Computed values

With r2SCAN+rVV10 and r2SCAN, we obtain for SnAuAgBaSe4 (C2) (remark: signs depend on the cell's orientation) a piezoelectric modulus e14 of 0.14 C/m2, a piezoelectric modulus e16 of 0.19 C/m2, a piezoelectric modulus e21 of 0.13 C/m2, a piezoelectric modulus e22 of -0.05 C/m2, a piezoelectric modulus e23 of 0.01 C/m2 and a piezoelectric modulus e25 of 0.04 C/m2. Calculations on Zn2TeS (Cm) with r²SCAN (remark: signs depend on the cell's orientation) yield a piezoelectric modulus e11 of 0.01 C/m2, a piezoelectric modulus e12 of 0.03 C/m2, a piezoelectric modulus e13 of 0.04 C/m2, a piezoelectric modulus e15 of 0.00 C/m2, a piezoelectric modulus e24 of 0.04 C/m2 and a piezoelectric modulus e26 of 0.02 C/m2. With r2SCAN+U and HSE06, we obtain for FeMg2TeO6 (P1) (remark: signs depend on the cell's orientation) a piezoelectric modulus e21 of 0.19 C/m2, a piezoelectric modulus e22 of -0.05 C/m2, a piezoelectric modulus e23 of -0.02 C/m2, a piezoelectric modulus e24 of 0.03 C/m2, a piezoelectric modulus e25 of -0.04 C/m2 and a piezoelectric modulus e26 of 0.07 C/m2. Calculations on GaInTeSe (P3m1) with r2SCAN+rVV10 and r2SCAN (remark: signs depend on the cell's orientation) yield a piezoelectric modulus e15 of 0.03 C/m2, a piezoelectric modulus e22 of 0.33 C/m2, a piezoelectric modulus e31 of -0.26 C/m2 and a piezoelectric modulus e33 of 0.10 C/m2. With r²SCAN, we obtain for ZnRbPO4 (P2_1) (remark: signs depend on the cell's orientation) a piezoelectric modulus e14 of 0.08 C/m2, a piezoelectric modulus e16 of -0.12 C/m2, a piezoelectric modulus e21 of 0.06 C/m2, a piezoelectric modulus e22 of 0.43 C/m2, a piezoelectric modulus e23 of 0.17 C/m2 and a piezoelectric modulus e25 of 0.02 C/m2. Calculations on SnCuLa3Se7 (P6_3) with r2SCAN+rVV10 and r2SCAN (remark: signs depend on the cell's orientation) yield a piezoelectric modulus e14 of -0.02 C/m2, a piezoelectric modulus e15 of -0.16 C/m2, a piezoelectric modulus e31 of -0.46 C/m2 and a piezoelectric modulus e33 of 1.02 C/m2.